Computed values

Crystal  Symmetry  Case  Method  Result
Sc2CrTeO8  Cmmm  -  r²SCAN shifted to the HSE06 gap  refractive index n (λ → ∞) 2.12; high-frequency relative permittivity 4.50; refractive index n (λ = 589 nm) 2.22; optical birefringence (λ → ∞) 0.337; optical birefringence at 589 nm 0.455; direct absorption onset at α = 1 μm⁻¹ 2.44 eV
Sc2Al2GeO8  C2/m  -  r²SCAN+D3(BJ)  computed band-gap energy 4.2 eV
Ba3P2O2Se6  P-3m1  -  MACE-MPA-0+D3(BJ) (machine-learned potential)  elastic tensor component C11 32.66 GPa; elastic tensor component C12 37.53 GPa; elastic tensor component C13 24.04 GPa; elastic tensor component C33 76.53 GPa; elastic tensor component C44 13.99 GPa
C12H12F6N4Si  P-1  -  r²SCAN + spin-orbit coupling  hole-band spin splitting 0.00 meV; valence-band spin-splitting coefficient α 0.00 eV Å; spin-orbit-induced spin splitting in the conduction band 0.00 meV; SOC-induced spin-splitting parameter α (conduction band) 0.00 eV Å
MgF2  Pa-3  electrons  r²SCAN + spin-orbit coupling  Seebeck coefficient (1e+18 cm⁻³ doping, 900 K) -550 uV/K; Seebeck coefficient (1e+19 cm⁻³ doping, 900 K) -354 uV/K; Seebeck coefficient (1e+20 cm⁻³ doping, 900 K) -169 uV/K
Ca3YZn4  P4/mmm  -  r²SCAN, Reuss's bound at 300 K  r2SCAN-calculated K_Reuss at room temperature 39.4 GPa
MoFe3Si2  P4/mmm  [001] axis strained by +1.6%, remaining dimensions unchanged  GGA-PBEsol  density of states within about 0.2 eV of the Fermi energy 0.622 states/eV per atom; energy relative to the unstrained structure 3.904 meV per atom; uniaxial normal stress (compression negative) 6.527 GPa
Cm2Sb  I4/mmm  -  r²SCAN+rVV10  main component Vzz of the EFG tensor at Sb -0.49 ×10²¹ V/m²; asymmetry parameter of the electric field gradient at Sb 0.00; size of the Sb NMR quadrupolar coupling CQ 6.42 MHz; max. NQR freq. (Sb) 1.93 MHz
TaRh5Ga4  P4/mmm  -  r2SCAN meta-GGA  elastic modulus c11 356 GPa; elastic modulus c12 149 GPa; elastic modulus c13 170 GPa; elastic modulus c33 329 GPa; elastic modulus c44 104 GPa; elastic modulus c66 83.2 GPa
ThMgZn4  P6/mmm  -  r2SCAN meta-GGA  thorium 6d density of states at the Fermi energy per eV per thorium atom 1.14; thorium 5f density of states at the Fermi energy per eV per thorium atom 0.25; zinc 3d density of states at the Fermi energy per eV per zinc atom 0.008
Sr3Zn3BiAs2H3  R3  -  r²SCAN+SOC  atomic volume 20 Å³ per atom
cubic perovskite SrNbO3(2 1 1) surface  -  -  r2SCAN meta-GGA  workfunction 2.9 eV